Calculated properties

Calculations on the Mössbauer hyperfine parameters of 99Ru in ZrTaRu2 (space group P4/mmm) with DFT-r2SCAN yield a chemical isomer shift of Ru relative to ruthenium metal of -0.04 mm/s, a Ru quadrupole coupling constant of 0.24 mm/s, a Vzz at the Ru nucleus of 3.08 ×10²¹ V/m² and an electric field gradient asymmetry η at the ruthenium nucleus of 0.40. Calculations on the Mössbauer hyperfine parameters of 99Ru in TaRu4Ga3 (space group I4/mmm) with DFT-r2SCAN yield a chemical isomer shift of Ru relative to ruthenium metal of -0.48 mm/s, a Ru quadrupole coupling constant of -0.05 mm/s, a Vzz at the Ru nucleus of -0.65 ×10²¹ V/m² and an electric field gradient asymmetry η at the ruthenium nucleus of 0.40. With DFT-r2SCAN, we obtain for the 99Ru Mössbauer spectrum of Th11Ru12C18 (space group I-43m) a chemical isomer shift of Ru relative to ruthenium metal of -0.04 mm/s, a Ru quadrupole coupling constant of -0.37 mm/s, a Vzz at the Ru nucleus of -4.84 ×10²¹ V/m² and an electric field gradient asymmetry η at the ruthenium nucleus of 0.39. Calculations on the Mössbauer hyperfine parameters of 99Ru in tetrapotassium decachloro-μ-oxodiruthenate (space group I4/mmm) with r2SCAN+rVV10 yield a chemical isomer shift of Ru relative to ruthenium metal of -0.34 mm/s, a Ru quadrupole coupling constant of 0.60 mm/s, a Vzz at the Ru nucleus of 7.78 ×10²¹ V/m² and an electric field gradient asymmetry η at the ruthenium nucleus of 0.00.